Crystal	Space group	Method	Result
Rh$_{3}$W	P6$_{3}$/mmc, no. 194	PBEsol	unit cell volume 110.9 Å³; number of atoms in the cell 8
wurtz-stannite HgCu$_{2}$SiS$_{4}$	-	LDA	unit cell volume 294.2 Å³; number of atoms in the cell 16
monoclinic Pt$_{2}$LaGe$_{2}$	P2$_{1}$/c, no. 14	r2SCAN	unit cell volume 390.8 Å³; number of formula units Z 4
Cu3InCr8S16	R3m	r2SCAN	unit cell volume (hexagonal axes) 1487 Å³; number of formula units Z 3
Al$_{2}$Se$_{3}$	Cm, no. 8	r2SCAN	unit cell volume (10 atoms) 253.0 Å³
CuCNSe	R3m	PBEsol	unit cell volume (hexagonal axes, Z = 3) 230.7 Å³
Mo$_{2}$Al$_{2}$VC$_{5}$	R3m, no. 160	r2SCAN	unit cell volume (hexagonal axes, Z = 3) 293.2 Å³; volume per atom 9.774 Å³
CrWO$_{6}$	Cmm2, no. 35	PBE	unit cell volume (Z = 4) 436.0 Å³
Nb$_{2}$CaSr$_{5}$O$_{8}$	I4/mmm, no. 139	PBEsol	unit cell volume 459.2 Å³; number of formula units Z 2
Sn$_{4}$PdNi$_{2}$	C2/m, no. 12	HSE06	unit cell volume (14 atoms) 265.2 Å³
AcN	P6$_{3}$mc, no. 186	MACE-MPA-0 (machine-learned potential)	unit cell volume 100.2 Å³; number of formula units Z 2; volume per atom 25.06 Å³
TiUTe$_{3}$	Cmcm, no. 63	PBE	unit cell volume (Z = 4) 557.8 Å³
WAs$_{2}$	C2/m, no. 12	OFR2	unit cell volume (Z = 4) 202.5 Å³
VRuPtAu	Pmmm	PBEsol	unit cell volume 57.83 Å³; number of formula units Z 1
BiCd₂F₈K	No. 47	r2SCAN	unit cell volume 175.4 Å³; number of formula units Z 1; volume per atom 14.62 Å³
Mg2AgAu	Fm-3m	EAM (force field)	unit cell volume 309.9 Å³; number of formula units Z 4; volume per atom 19.37 Å³
NaTe	R3m, no. 160	PBEsol	unit cell volume (hexagonal axes, 12 atoms) 376.6 Å³
Pt$_{2}$TiS$_{3}$Se$_{3}$	P3m1, no. 156	optB88-vdW	unit cell volume (9 atoms) 191.6 Å³; volume per atom 21.29 Å³
In$_{2}$Sr$_{3}$O$_{6}$	R-3c, no. 167	r2SCAN	unit cell volume (hexagonal axes, Z = 6) 977.5 Å³
AlB2-type MgB$_{2}$	-	PBEsol	unit cell volume 28.45 Å³; number of formula units Z 1
KHfTe2	R3m	BEEF-vdW	unit cell volume (hexagonal axes) 384.7 Å³; number of formula units Z 3
Cu	-	PBE	unit cell volume (4 atoms) 48.00 Å³; volume per atom 12.00 Å³
ZnSe	P6$_{3}$/mmc, no. 194	PBE+D3(BJ)	unit cell volume (Z = 2) 74.30 Å³
CrTeI	Pmmn, no. 59	r2SCAN+rVV10	unit cell volume 180.5 Å³; number of atoms in the cell 6
ordered W$_{0.5}$Mo$_{0.5}$O$_{2}$	Cmmm, no. 65	PBEsol	unit cell volume 130.4 Å³; number of atoms in the cell 12
Sn$_{5}$Nb$_{6}$La	R-3m, no. 166	r2SCAN	unit cell volume (hexagonal axes, 72 atoms) 1542 Å³
NaCl-type MgTe	-	r2SCAN	unit cell volume 210.6 Å³; number of atoms in the cell 8
ordered Mg$_{0.2}$Hg$_{0.4}$Zn$_{0.4}$Se	Imm2, no. 44	HSE06	unit cell volume (20 atoms) 524.4 Å³; volume per atom 26.22 Å³
C$_{9}$H$_{10}$AsNO$_{4}$	P-1, no. 2	r2SCAN+rVV10	unit cell volume 482.5 Å³; number of formula units Z 2; volume per atom 9.650 Å³
SnAl$_{12}$Sr$_{8}$O$_{24}$	Pm-3m, no. 221	r2SCAN	unit cell volume 849.6 Å³; number of formula units Z 1
Sb$_{2}$AlP$_{3}$	P-6m2, no. 187	PBE	unit cell volume (6 atoms) 152.7 Å³
GaBSb$_{2}$	P-4m2, no. 115	MACE-MPA-0 (machine-learned potential)	unit cell volume 94.20 Å³; number of atoms in the cell 4; volume per atom 23.55 Å³